DFT results

Compound, Space group, Functional, Result
Ir2Ni3PtTa2, P2_1/m, r2SCAN, unit cell volume 218.4 Å³; number of formula units Z 2; volume per atom 13.65 Å³
C4TaV2W, R3m, r2SCAN+SOC, unit cell volume (hexagonal axes) 237.1 Å³; number of atoms in the cell 24
Cr2GeTe3, P-6m2, r2SCAN+rVV10, unit cell volume 147.3 Å³; number of formula units Z 1
KLaO6Sn2, Fm-3m, LDA+U, unit cell volume 515.6 Å³; number of atoms in the cell 40
Mo3Nb5, P4/mmm, r2SCAN, unit cell volume 135.9 Å³; number of atoms in the cell 8; volume per atom 16.99 Å³
As4Ga3In, P3m1, MACE-MPA-0 (machine-learned potential), unit cell volume 202.0 Å³; number of formula units Z 1; volume per atom 25.26 Å³
Cs2LaAcO4, P-3m1, HSE06, unit cell volume (Z = 1) 175.2 Å³; volume per atom 21.90 Å³
PtAl, C2/m, MS-PBEl, unit cell volume 116.3 Å³; number of atoms in the cell 8
C6Nb2Si3W, P3m1, vdW-DF3-opt1, unit cell volume 144.1 Å³; number of formula units Z 1
PdBiSe, P213, rSCAN, unit cell volume 274.3 Å³; number of atoms in the cell 12
NiPtSe4, P1, rVV10, unit cell volume 490.0 Å³; number of atoms in the cell 24
CsF6Fe2, Fd-3m, PBE, unit cell volume (Z = 8) 1204 Å³
TaBO4, I41/amd, r2SCAN+rVV10, unit cell volume (24 atoms) 211.0 Å³
CaSrZn3, Cmcm, r2SCAN+rVV10, unit cell volume (Z = 4) 501.4 Å³; volume per atom 25.07 Å³
AlBNP, P3m1, r2SCAN, unit cell volume 45.89 Å³; number of formula units Z 1
ordered ReW0.5Mo0.5Te4, Pm, PBE+D3(BJ), unit cell volume 293.2 Å³; number of atoms in the cell 12; volume per atom 24.44 Å³